Compound; Space group; Method; Result
sodium yttrium scandium selenide Na4YSc3Se8; R-3m, rhombohedral; r²SCAN; "main component V_zz of the EFG tensor at Y 0.84 ×10²¹ V/m²; yttrium electric field gradient (EFG) asymmetry parameter 0.00; main component V_zz of the EFG tensor at Sc -0.32 ×10²¹ V/m²; scandium electric field gradient (EFG) asymmetry parameter 0.57; unsigned quadrupole coupling constant (QCC) of Sc 1.68 MHz; highest NQR transition frequency for Sc 0.348 MHz"
Y-Ag compound Y2Ag5; Ibam, orthorhombic; r²SCAN; Fermi-level density of states 0.65 per eV per atom